## YbIn3 (Pm-3m)
r2SCAN+D4 results
longitudinal speed of sound: 3.36 km/s
transverse speed of sound: 1.98 km/s
Debye temperature: 226 K

## Pt₄MoNb (Pmmm, orthorhombic)
DFT-HSE06 results
lowest optical phonon at the zone centre (negative if imaginary): 76.62 cm⁻¹